{"formula": "Zn(OH)2", "sg": "P212121", "case": "Al on Zn's site", "xc": "a hydrogen-like model (on r2SCAN's band mass)", "remark": "a hydrogen-like estimate", "defect's donor level by HSE06, below the conduction-band bottom [eV]": 0.23, "defect's deepest level by HSE06, from the nearer band edge [eV]": 0.23}